## barringerite (diiron phosphide)
MS2 results
elastic stiffness coefficient c33: 349 GPa
elastic stiffness coefficient c44: 149 GPa
elastic stiffness coefficient c66: 117 GPa